1. Cd2 Ga4 P4 S4 Si1 [No. 81]: Meep, on r2SCAN with the gap of HSE06 flat-lens zone efficiency η under 633 nm illumination 80 %